Calculations on Ag2NaICl8 (space group P2/m) with r2SCAN+rVV10 yield an energy above hull of 37 meV/atom, a cohesive energy of 2.35 eV/atom, a density of 3.33 g/cm³ and a formation energy with spin-orbit coupling of -0.728 eV/atom.

With r2SCAN, we obtain for Li4Y3NpSe8 (space group R-3m) an energy above hull of 6 meV/atom, a cohesive energy of 4.61 eV/atom, a density of 5.12 g/cm³ and a formation energy with spin-orbit coupling of -1.887 eV/atom.

Calculations on Fr2TlInCl6 (space group Fm-3m) with r2SCAN+rVV10 yield an energy above hull of 1 meV/atom, a density of 4.86 g/cm³ and a formation energy with spin-orbit coupling of -1.791 eV/atom.

Calculations on Ir2RbF11 (space group Ibam) with r2SCAN yield an energy above hull of 17 meV/atom, a cohesive energy of 3.66 eV/atom, a density of 4.40 g/cm³ and a formation energy with spin-orbit coupling of -1.921 eV/atom.

Calculations on CaY2O4 (space group Pnma) with r2SCAN yield an energy above hull of 60 meV/atom, a cohesive energy of 6.72 eV/atom and a density of 4.85 g/cm³.

Calculations on Sr2CrZrO6 (space group I4/m) with r2SCAN+U yield an energy above hull of 25 meV/atom and a density of 5.51 g/cm³.

With r2SCAN+rVV10, we obtain for PaAgSe3 (space group C2/m) an energy above hull of 36 meV/atom, a cohesive energy of 4.69 eV/atom, a density of 7.14 g/cm³ and a formation energy with spin-orbit coupling of -1.076 eV/atom.

With r2SCAN+rVV10, we obtain for Rb2KPbBr6 (space group P21/c) an energy above hull of 58 meV/atom, a cohesive energy of 2.94 eV/atom, a density of 4.02 g/cm³ and a formation energy with spin-orbit coupling of -1.454 eV/atom.

Calculations on Na2Mg2FeH8 (space group Pbam) with r2SCAN yield an energy above hull of 0.0 meV/atom, a cohesive energy of 2.54 eV/atom and a density of 2.08 g/cm³.

With r2SCAN, we obtain for BaGeRuO6 (space group P312) an energy above hull of 55 meV/atom, a cohesive energy of 5.04 eV/atom and a density of 5.21 g/cm³.

With r2SCAN+rVV10, we obtain for Nb4Li2O11 (space group C2/m) an energy above hull of 100 meV/atom, a cohesive energy of 6.41 eV/atom and a density of 4.03 g/cm³.

With r2SCAN, we obtain for ThMgAsN (space group R-3m) an energy above hull of 0.0 meV/atom, a cohesive energy of 5.31 eV/atom, a density of 7.06 g/cm³ and a formation energy with spin-orbit coupling of -1.484 eV/atom.

Calculations on C12H8F12I2N2 (space group P-1) with r2SCAN+rVV10 yield an energy above hull of 312 meV/atom, a cohesive energy of 4.47 eV/atom, a density of 2.50 g/cm³ and a formation energy with spin-orbit coupling of -0.734 eV/atom.

Calculations on ilmenite CdSnO3 (space group R-3) with r2SCAN yield an energy above hull of 1 meV/atom, a cohesive energy of 4.21 eV/atom, a density of 7.13 g/cm³ and a formation energy with spin-orbit coupling of -1.638 eV/atom. Experimentally, CdSnO3 (perovskite type, Pnma) has a density of 7.615 g/cm³ (X-ray cell volume).

With r2SCAN+rVV10, we obtain for BiBa6P2I3 (space group C2/m) an energy above hull of 13 meV/atom, a cohesive energy of 3.93 eV/atom, a density of 4.86 g/cm³ and a formation energy with spin-orbit coupling of -1.646 eV/atom.

Calculations on NiLuCsSe3 (space group P2_1/m) with r2SCAN+rVV10 yield an energy above hull of 53 meV/atom, a cohesive energy of 4.45 eV/atom and a density of 5.73 g/cm³.

With r2SCAN+rVV10, we obtain for HgZnTe2 (space group Cm) an energy above hull of 8 meV/atom, a cohesive energy of 2.20 eV/atom, a density of 6.94 g/cm³ and a formation energy with spin-orbit coupling of -0.345 eV/atom.

With r2SCAN+rVV10, we obtain for Na2Pb(OH)6 (space group R-3) an energy above hull of 0.0 meV/atom, a cohesive energy of 3.70 eV/atom, a density of 4.11 g/cm³ and a formation energy with spin-orbit coupling of -1.253 eV/atom. When Na2Pb(OH)6 (phase not stated) is measured, the density is 3.943 g/cm³.

With r2SCAN, we obtain for RhMgSr2O6 (space group I4/m) an energy above hull of 0.0 meV/atom, a cohesive energy of 4.98 eV/atom and a density of 5.45 g/cm³.

Calculations on RbAgZrSe3 (space group P21/m) with r2SCAN+rVV10 yield an energy above hull of 0.0 meV/atom, a cohesive energy of 4.29 eV/atom and a density of 5.38 g/cm³.

Calculations on K2RbIBr4 (space group C2/c) with r2SCAN+rVV10 yield an energy above hull of 100 meV/atom, a cohesive energy of 2.69 eV/atom, a density of 3.20 g/cm³ and a formation energy with spin-orbit coupling of -1.434 eV/atom.

Calculations on TiAg2Na2S4 (space group I-42m) with r2SCAN+rVV10 yield an energy above hull of 27 meV/atom, a cohesive energy of 3.89 eV/atom and a density of 3.34 g/cm³.

Calculations on Rb4Pa3UO12 (space group Im-3m) with r2SCAN yield an energy above hull of 1 meV/atom, a cohesive energy of 6.40 eV/atom, a density of 7.29 g/cm³ and a formation energy with spin-orbit coupling of -3.334 eV/atom.

With r2SCAN+rVV10, we obtain for CoK6Se4 (space group P6_3mc) an energy above hull of 0.0 meV/atom, a cohesive energy of 3.10 eV/atom and a density of 2.93 g/cm³.

Calculations on TiPmCsSe4 (space group P2_1/m) with r2SCAN+rVV10 (remark: 4f levels left out) yield an energy above hull of 17 meV/atom and a density of 4.80 g/cm³.

Calculations on FeBaLiF6 (space group P312) with r2SCAN+U yield an energy above hull of 16 meV/atom and a density of 3.92 g/cm³.

With r2SCAN+rVV10, we obtain for Cs2(HTe)(SeH) (space group Pm) an energy above hull of 61 meV/atom, a cohesive energy of 2.66 eV/atom, a density of 3.75 g/cm³ and a formation energy with spin-orbit coupling of -0.751 eV/atom.

Calculations on CsLiRuCl6 (space group P312) with r2SCAN+rVV10 yield an energy above hull of 68 meV/atom, a cohesive energy of 3.32 eV/atom and a density of 2.84 g/cm³.

Calculations on X2-Er2SiO5 (space group C2/c) with r2SCAN (remark: 4f levels left out) yield an energy above hull of 0.0 meV/atom and a density of 7.08 g/cm³. When Er2SiO5 (C2/c) is measured, the density is 6.8 g/cm³.

With r2SCAN+U, we obtain for WSrNa2F8 (space group Pmmm) an energy above hull of 50 meV/atom and a density of 4.89 g/cm³.

With r2SCAN+rVV10, we obtain for TaLiCs2Se4 (space group Fddd) an energy above hull of 0.0 meV/atom, a cohesive energy of 4.14 eV/atom, a density of 4.62 g/cm³ and a formation energy with spin-orbit coupling of -1.352 eV/atom.

With r2SCAN+rVV10, we obtain for AuAsSe4 (space group P-1) an energy above hull of 112 meV/atom, a cohesive energy of 2.92 eV/atom, a density of 5.60 g/cm³ and a formation energy with spin-orbit coupling of 0.021 eV/atom.